HfSi6 [Immm] was studied in r2SCAN meta-GGA, where its conventional cell volume equals 226.7 Å³ and its number of formula units Z equals 2.
Within r2SCAN+D4, SiI2ClF5 [P1] is found to have a unit cell volume (18 atoms) of 409.0 Å³.
HfSi4C5 [R3m, No. 160] was studied in DFT (PBEsol), where its volume of the unit cell (hexagonal axes, Z = 3) equals 340.0 Å³.
Within r2SCANh, Al3BC [P63/mmc] is found to have a cell volume of 120.2 Å³ and a number of formula units Z of 2.
Within MACE-MPA-0 (machine-learned potential), AgInCr4Se8 [F-43m, No. 216] is found to have a unit-cell volume of 1274 Å³ and a number of atoms in the cell of 56.
CaCu3Rh4O12 [Im-3] was studied in r2SCAN meta-GGA, where its unit cell volume (40 atoms) equals 403.2 Å³.
Hg2HPO4 [C2] was studied in vdW-DF3-opt2, where its volume of the unit cell (16 atoms) equals 247.2 Å³ and its volume per atom equals 15.45 Å³.
Hf2ZrCrN4 [Pmmm, No. 47] was studied in MS1, where its cell volume V equals 88.70 Å³, its number of atoms in the cell equals 8 and its volume per atom equals 11.09 Å³.
Within DFT (PBEsol), HfSn2ZrS8 [C2/m, No. 12] is found to have a cell volume of 550.5 Å³ and a number of formula units Z of 2.
Within r2SCAN meta-GGA, CsKNa10As4 [C2/m] is found to have a conventional cell volume of 1025 Å³, a number of formula units Z of 2 and a volume per atom of 32.02 Å³.
LiBiP2O7 [P21] was studied in r2SCAN meta-GGA, where its unit-cell volume equals 292.2 Å³, its number of formula units Z equals 2 and its volume per atom equals 13.28 Å³.
Within vdW-DF3-opt1, orthorhombic perovskite KNbO3 is found to have a unit cell volume (Z = 2) of 128.6 Å³.
Be2SiO4 [Pmn21, No. 31] was studied in r2SCAN meta-GGA, where its unit cell volume equals 122.6 Å³, its number of formula units Z equals 2 and its volume per atom equals 8.760 Å³.
NiBe2B2 [Pnnm] was studied in DFT (PBE), where its unit cell volume equals 82.10 Å³ and its number of atoms in the cell equals 10.
NbSi3C4 [P3m1, No. 156] was studied in r2SCAN meta-GGA, where its unit cell volume equals 90.39 Å³ and its number of formula units Z equals 1.
Cd6ZnHg3Se2Te8 [Pm, No. 6] was studied in Stillinger-Weber (force field), where its volume of the conventional unit cell equals 639.8 Å³ and its number of formula units Z equals 1.
Within r2SCAN+rVV10, Sr3Pb4Te7 [R3, No. 146] is found to have a cell volume (hexagonal axes, Z = 3) of 1494 Å³.
Within r2SCAN meta-GGA, Li2SrPbO4 [I-42m, No. 121] is found to have a cell volume of 210.4 Å³ and a number of formula units Z of 2.
Mg2GeSe4 [I-42m, No. 121] was studied in DFT (PBEsol), where its volume of the unit cell equals 378.7 Å³ and its number of formula units Z equals 2.
FeSn3Te [Pm-3m, No. 221] was studied in r2SCAN+rVV10, where its volume of the conventional unit cell (Z = 1) equals 121.4 Å³.
Within DFT (PBE), Ga3AlN4 [Cm] is found to have a conventional cell volume of 367.4 Å³ and a number of formula units Z of 4.
Within MACE-MPA-0 (machine-learned potential), ZnCdSc4O8 [F-43m, No. 216] is found to have a cell volume of 715.2 Å³, a number of formula units Z of 4 and a volume per atom of 12.77 Å³.
Within PET-OMat-S (machine-learned potential), Sn3MoO8 [Immm] is found to have a unit-cell volume of 298.5 Å³ and a number of formula units Z of 2.
La3Al4 [Immm, No. 71] was studied in HSE06 hybrid DFT, where its unit cell volume (14 atoms) equals 393.8 Å³.